Computed values

r²SCAN+U run on CuV(PO4)2 in P-1 finished: bulk modulus B_0 = 80 GPa
EAM (force field) run on Ni-Ag-Cu compound NiAg4Cu2 in I4/mmm finished: bulk modulus B_0 = 110 GPa
r2SCAN meta-GGA run on Zn2InGaO5 in Cm finished: bulk modulus B_0 = 161 GPa
r2SCAN meta-GGA run on hexagonal Laves phase MoBe2 finished: bulk modulus B_0 = 206 GPa